- D022 Ni3Ta: DFT-PBE cell volume 99.11 Å³, number of atoms in the cell 8, volume per atom 12.39 Å³
- CuSb4Y2 (space group No. 115): DFT-r2SCAN cell volume 177.1 Å³, number of formula units Z 1
- FeNi2Sn3 (space group No. 65): MACE-MPA-0 (machine-learned potential) cell volume (12 atoms) 210.4 Å³
- HfSSe (space group No. 156): PBE+D3(BJ) cell volume (3 atoms) 68.89 Å³
- In15IrMo8O48 (space group No. 35): r²SCANh cell volume (Z = 2) 1740 Å³
- AlCuPt2 (space group No. 123): DFT-r2SCAN cell volume 55.00 Å³, number of atoms in the cell 4, volume per atom 13.75 Å³
- O3SrTi (space group No. 160): DFT-PBE cell volume (hexagonal axes, 15 atoms) 186.4 Å³
- AgCl6CoRb2 (space group No. 164): PET-OMat-S (machine-learned potential) cell volume 292.0 Å³, number of atoms in the cell 10, volume per atom 29.20 Å³
- FeSi2Ti2 (space group No. 127): PET-OMat-S (machine-learned potential) cell volume 139.7 Å³, number of formula units Z 2
- ordered MgS0.25Se0.75 (space group No. 6): PET-MAD-S 1.6+D3(BJ) (machine-learned potential) cell volume (8 atoms) 199.9 Å³
- Sr3Bi2O (space group Cmcm): r²SCAN+rVV10 cell volume (24 atoms) 733.9 Å³
- AlCdIr4Si2Sr4 (space group No. 107): PET-OMat-S (machine-learned potential) cell volume 580.5 Å³, number of atoms in the cell 24
- C4Si3Sn (space group No. 25): r²SCAN+D3(BJ) cell volume 91.70 Å³, number of formula units Z 1
- F3PbTl (space group No. 161): r²SCAN+rVV10 cell volume (hexagonal axes, Z = 6) 573.6 Å³
- C4Ge5Si (space group No. 8): DFT (LDA) cell volume 262.0 Å³, number of formula units Z 2, volume per atom 13.10 Å³
- Fe2Ni2OsIr7 (space group Cmm2): PET-OMat-S (machine-learned potential) cell volume 650.1 Å³, number of formula units Z 4
- Ga5AsSb4 (space group Imm2): MACE-MPA-0 (machine-learned potential) cell volume 571.3 Å³, number of formula units Z 2
- V3Zn (space group No. 221): DFT-PBEsol cell volume (4 atoms) 51.94 Å³, volume per atom 12.98 Å³
- Ag5Ca4Pd2 (space group No. 10): DFT-r2SCAN cell volume 251.2 Å³, number of atoms in the cell 11
- Ca2PdPt2 (space group Immm): DFT-PBEsol cell volume (10 atoms) 204.4 Å³
- AgScY (space group No. 107): DFT-r2SCAN cell volume 147.3 Å³, number of atoms in the cell 6
- InLaZn4 (space group No. 65): PET-OMAD-S (machine-learned potential) cell volume (Z = 2) 226.4 Å³
- Ca3Fe2Si4O14 (space group P21/c): r²SCAN+U cell volume 566.3 Å³, number of formula units Z 2
- Al2AsIn2N3 (space group No. 6): DFT-PBEsol cell volume (Z = 1) 121.8 Å³, volume per atom 15.22 Å³
- BeGe2N4Zn (space group No. 31): DFT-HSE06 cell volume (16 atoms) 162.6 Å³
- In2O5Ti (space group No. 62): DFT-r2SCAN cell volume (32 atoms) 380.8 Å³
- CSSc4Se (space group No. 74): DFT-PBEsol cell volume 533.9 Å³, number of formula units Z 4
- Co2Pt7 (space group No. 162): HISS (remark: doubtful) cell volume (Z = 1) 132.2 Å³
- Ba5Nb4O15 (space group No. 164): AM05 cell volume (24 atoms) 340.6 Å³, volume per atom 14.19 Å³
- In2B4As3Sb3 (space group P3m1): DFT-PBEsol cell volume 241.8 Å³, number of formula units Z 1
- RhP3O9 (space group P-1): DFT-r2SCAN cell volume 360.1 Å³, number of atoms in the cell 26
- Pd6Cu2AuZn3 (space group Cmmm): DFT-PBEsol cell volume (24 atoms) 332.5 Å³, volume per atom 13.85 Å³